Computed values

C2H8AgAsF6N2 (space group Pnma) was studied in r2SCAN+rVV10, where its electron mass (along b) equals 1.1 m_e, its electron mass (along a) equals 3.4 m_e and its electron mass (along c) equals 4.5 m_e. Within r2SCAN+rVV10, C16H20O (space group P-1) is found to have an electron mass (at 24° from [110]) of 21 m_e and an electron mass (at 10° from [1−10]) of 36 m_e. Within r2SCAN+U+rVV10, CsFeI3 (space group C2/c) is found to have an electron mass (along a) of 2.4 m_e, an electron mass (along c) of 6.7 m_e and an electron mass (along b) of 10 m_e. Within r2SCAN, Nd5Tc2O12 (space group C2/m) is found to have an electron mass (at 5° from a) of 14 m_e, an electron mass (along b) of 15 m_e and an electron mass (at 5° from the normal to the ab plane) of 44 m_e.